Simulation summary

* Li2PO2N [Cmc21], at 300 K: DFT (r2SCAN) lattice thermal conductivity (κ_l) along [100] 15 W/m·K, κ_lat (b axis) 18 W/m·K, κ_L along c 23 W/m·K